Computed values

With DFT (PBEsol), we obtain for TaNb2Si2 (P4/mbm) an elastic stiffness coefficient c33 of 316.7 GPa, an elastic stiffness coefficient c44 of 142.1 GPa, a highest Γ-point phonon frequency of the simulation cell of 474.7 cm⁻¹, a mixing enthalpy with respect to P4/mbm Nb3Si2 and P4/mbm Ta3Si2 of -22.36 meV/atom, a Voigt-Reuss-Hill Poisson ratio ν_VRH of 0.255 and an aggregate compressional wave velocity V_P of 6.470 km s⁻¹.
Calculations on hawleyite (CdS) with LAK yield an elastic stiffness coefficient c33 of 72.1 GPa, an elastic stiffness coefficient c44 of 27.4 GPa and an elastic stiffness coefficient c66 of 27.4 GPa.
Calculations on hexagonal HoMnO3 (No. 185) with vdW-DF2 yield an elastic stiffness coefficient c33 of 291 GPa, an elastic stiffness coefficient c44 of 88.8 GPa and an elastic stiffness coefficient c66 of 55.8 GPa.
Calculations on BaInGa3 (I-4m2) with DFT (PBEsol) yield an elastic stiffness coefficient c33 of 90.25 GPa, an elastic stiffness coefficient c44 of 36.93 GPa, a Voigt-Reuss-Hill Poisson ratio ν_VRH of 0.248, an aggregate compressional wave velocity V_P of 3.745 km s⁻¹, a transverse wave speed c_T in a polycrystalline solid of 2.169 km s⁻¹ and an elastic Debye temperature θ_D of 250.3 K.